Formula	Symmetry	System	Method	Remark	Result
ZrW2 on top of AlGaN2(0001)	-	-	r²SCAN with HSE06 band edges	this method failed its lab check	electron barrier height 0.90 eV; hole barrier height 3.28 eV
Cd2MgTe6Zn3	Cm, #8	-2.25% (010) biaxial strain	PET-OMat-S (machine-learned potential)	-	cell volume per atom 31.7 Å3/atom
Cl6Cs2TlU	Pmmn, #59	-	r²SCAN+U	-	theoretical bandgap energy 2.05 eV
LiO2Sc	I4_1/amd, #141	-	DD-RSH-CAM	-	theoretical smallest vertical gap relative to the band gap Eg, both from DD-RSH-CAM 0.05 eV
FeHg12Mg3Se16	I-43m, #217	-	r²SCAN+rVV10	the magnetic order is undecided	magnetic moment per atom 0.00 μB/atom
C14H11NO4S	P-1, #2	-	r²SCAN+rVV10 shifted to the HSE06 gap	-	absorption threshold for vertical transitions at α = 1 μm⁻¹ 4.31 eV; theoretical E_onset − Eg 0.99 eV; absorption threshold for vertical transitions at α = 10 μm⁻¹ 4.69 eV; optical absorption coefficient for vertical transitions at a wavelength of 589 nm 0.00 per μm; ideal solar conversion efficiency of a 0.5 micron thick PV cell without phonon-assisted absorption 0.4 %
RbGa3(SeO3)2F6	P63mc	-	DFT (r2SCAN)	signs depend on the cell's orientation	piezoelectric constant e15 0.17 C m⁻²; piezoelectric constant e31 0.16 C m⁻²; piezoelectric constant e33 0.11 C m⁻²
Zr3Ni4Ge4	Immm	electrons	r²SCAN + SOC	The undoped crystal's own electrons and holes change the coefficient by 10 μV/K or more up to 10²¹ per cm³ at 300 K, up to 10²¹ at 600 K and up to 10²¹ at 900 K, and the second set's often at heavier doping and lower temperature too. Those values, of which some even have their sign reversed, hang on the overlap, and on giving electrons and holes the same relaxation time. HSE06 gives these bands no gap	peak thermoelectric power factor per relaxation time at room temperature 0.0028 ×10¹⁰ W/(m K² s)
InPd7	Fm-3m, #225	-	DFT (r2SCAN)	-	shear modulus G 45 GPa; Young's modulus 124 GPa
S2Sb4Se	R-3m, #166	-	r²SCAN+rVV10	-	shear modulus G 21 GPa; Young's modulus 52 GPa
CuHf3Ni2Zn3	P-62m, #189	-	DFT (r2SCAN)	-	formation energy per atom -0.41 eV per atom
CoMnS2	P-4m2, #115	-	r²SCAN+U+rVV10 and HSE06	-	largest longitudinal component of the piezoelectric stress tensor in any direction 0.27 C m⁻²; maximum longitudinal piezoelectric strain constant 15.9 pC/N; highest piezoelectric d constant for shear deformation 62.1 pC/N; abs(dh) 0.0 pC/N; maximum g33 over all directions 164 mV m/N; max. coupling kt² 1.5 %